First-principles data

Crystal  Case  Theory  Remark  Result
amorphous Hf2Si2O5N2  Ag on Si's site, mean over sites  HSE06  this method missed its lab check in oxides; a learned potential made the glass  vertical level above valence band (charge -3 to -2) 1.15 eV; vertical level below conduction band (charge -3 to -2) 3.24 eV
amorphous ZrSiO4  interstitial N, mean over sites  HSE06  this method missed its lab check; a learned potential made the glass  vertical level above valence band (charge +1 to 0) 4.14 eV; vertical level below conduction band (charge +1 to 0) 1.43 eV; vertical level above valence band (charge 0 to +1) 0.82 eV; vertical level below conduction band (charge 0 to +1) 4.75 eV; vertical level above valence band (charge 0 to -1) 5.22 eV; vertical level below conduction band (charge 0 to -1) 0.34 eV
amorphous ZrO2  Ba on Zr's site, mean over sites  HSE06  this method missed its lab check; a learned potential made the glass  vertical level above valence band (charge -1 to -2) 3.26 eV; vertical level below conduction band (charge -1 to -2) 1.95 eV